Compound	Space group	System	Functional	Remark	Result
lutetium oxybromide (LuOBr)	-	sheet, two monolayers in the same orientation, bromine above lutetium	SevenNet-l3i5+D3(BJ) (machine-learned potential)	-	interlayer binding energy of the bilayer 0.261 J m⁻²
Ac₂HgO₂S₂	P3̄m1	-	r²SCAN+rVV10	-	VB1–VB2 splitting 0.00 eV
La₂Au₄Ga₃Si	C222	copper at the gold position (site 1 of 3), substituted fraction x = 1/12	r²SCAN+D4+SOC	-	density of states within about 0.4 eV of the Fermi energy 0.461 states/eV per atom
C8H16N2S4	P21/c	-	r²SCAN+rVV10 shifted to the HSE06 gap	-	RI (long-wavelength limit) 1.84; ε_inf 3.40; index of refraction n for 589 nm light 1.90; birefringence Δn at long wavelengths 0.198; birefringence Δn at 589 nm 0.225; Abbe number Vd 23
RbLi₂BN₂	I4/mmm	-	r2SCAN	-	me* 0.53 mₑ
Cu(SO₂)₂(PF₆)₂	Fdd2	-	r²SCAN shifted to the HSE06 gap	-	RI (long-wavelength limit) 1.47; ε_inf 2.17; index of refraction n for 589 nm light 1.48; birefringence Δn at long wavelengths 0.052; birefringence Δn at 589 nm 0.056; Abbe number Vd 52
Y₂GaSi₃	Imm2	-	r2SCAN	-	V/N 19.5 Å³/atom
Bi₂IrO₆	Pc	-	r2SCAN	-	first moment of the normalized phonon density of states 304 cm⁻¹; Debye temperature θD from the average phonon frequency 584 K; maximum phonon gap 0 cm⁻¹; zero-point energy (ZPE) 56.6 meV/atom; isochoric specific heat capacity (298 K) 0.258 kJ/(kg K)
Rh2H	R-3m	-	r2SCAN	the magnetic order is undecided	magnetization M 0.44 μ_B/atom
MnRhTiSe₄	Cm	-	r2SCAN	-	B0 68 GPa
In₇Ge₃	P2₁/m	-	r2SCAN	-	V/N 25.6 Å³/atom
AuSn₂In	P4/mmm	-	r2SCAN	-	E_f 0.13 eV atom⁻¹